Simulation summary

Formula, Space group, System, Functional, Remark, Result
tetragonal Fe1 Pt1 Sb2 Ti2, "I-42d, #122", -, r²SCAN shifted to the HSE06 gap, -, refractive index in the long-wavelength limit 4.08; optical dielectric constant 16.7; refractive index at a wavelength of 589 nm 6.13; long-wavelength birefringence 0.047; birefringence value (Δn) at λ = 589 nm 0.378; optical absorption edge at 1 μm⁻¹ (direct transitions only) 2.00 eV
Re(10-10) [P6_3/mmc]/InGaP2(001) [P-4m2] [zincblende (100)], -, -, r²SCAN+rVV10, this method failed a lab check: work of separation, interface separation energy 2.98 J m⁻²
LiCr(CO3)(SO4), P21, -, r²SCAN+U shifted to the HSE06 gap, -, optical absorption edge at 1 μm⁻¹ (direct transitions only) 4.95 eV; calculated absorption onset energy minus bandgap 0.12 eV; optical absorption edge at 10 μm⁻¹ (direct transitions only) 5.75 eV; direct-transition absorption coefficient α(589 nm) 0.00 per μm; limiting efficiency of a 0.5-micrometre-thick solar cell based on the direct absorption spectrum 0.0 %
triclinic Eu1 Ge1 S3, "P-1, #2", -, r²SCAN+rVV10, -, stiffness matrix element C24 6.1 GPa; stiffness matrix element C25 0.3 GPa; stiffness matrix element C26 -6.7 GPa; stiffness matrix element C34 2.9 GPa; stiffness matrix element C35 7.5 GPa; stiffness matrix element C36 -2.1 GPa
CoSn2 on 3C-SiC(001), -, -, r²SCAN with HSE06 band edges, this method failed its lab check, barrier height ΦBn 0.63 eV; barrier height ΦBp 1.59 eV
ullmannite-type IrSbSe, P213, -, r²SCAN + SOC, -, carrier concentration n = p in the undoped material at 900 K 8.7e+16 per cm³
rhombohedral S8 Y1 Zr4, "R-3m, #166", -, r2SCAN, -, principal EFG component Vzz at the Y site -0.88 ×10²¹ V/m²; EFG asymmetry (Y) 0.00
C8H2O3Br2, P-1, -, r²SCAN+rVV10, -, VB1–VB2 splitting 0.26 eV
orthorhombic Co1 Cu1 Pt1 Ti1, "Pmmm, #47", -, MACE-MPA-0 (machine-learned potential), -, frequency of the lowest Γ-point optical mode (negative values denote imaginary frequencies) 138.1 cm^-1
trigonal Ag1 Li1 O8 Tc2, "P-3m1, #164", -, r²SCAN + SOC, -, valence-band spin-splitting energy 0.00 meV; valence-band spin-splitting coefficient α 0.00 eV Å; conduction band spin-splitting energy 0.00 meV; conduction-band spin-splitting coefficient α 0.00 eV Å
orthorhombic Co1 Si1 Ti1, "Pnma, #62", (001) in-plane biaxial strain of -2.4%, PBEsol, -, atomic volume 12 Å³ per atom
monoclinic Ba2 Ca1 P2, "P2_1/c, #14", T/K = 600, r²SCAN+rVV10, -, third-order anharmonic force in classically sampled thermal configurations as a percent of the harmonic force 26; percent 4-phonon contribution to τ⁻¹ of heat-carrying phonons 14; Wigner coherence term as a percentage of total κL 36
orthorhombic Co5 Cu1 Ti6, "Cmmm, #65", "under biaxial strain of +2% in the (100) plane, other dimensions fixed", r2SCAN, -, net magnetization 0.3 μ_B/atom
orthorhombic Pt2 Y1 Zr1, "Amm2, #38", -, r2SCAN, -, calculated electronic band gap Eg with SOC included 0.00 eV
RaTa8O14, Pbam, -, Boltzmann equation in r²SCAN, -, "off-diagonal share of the lattice thermal conductivity at 300 K from r2SCAN Boltzmann transport 3.31 %; lattice thermal conductivity anisotropy ratio κ_max/κ_min at 300 K (BTE, r2SCAN) 1.38; minimum principal component of κph(300 K) from the BTE at the r²SCAN level 7.86 W/m-K; r2SCAN BTE mode-averaged phonon linewidth normalized by frequency at 300 K 0.96 %; average lattice thermal conductivity at 300 K from the Boltzmann transport equation with r2SCAN 9.35 W/m-K"
Si(100) [Fd-3m] covered by KMnF3(100) [Pm-3m], -, -, r²SCAN+rVV10 with HSE06 band edges, -, valence band offset (film relative to the substrate) -2.45 eV; conduction band offset (film relative to the substrate) 1.51 eV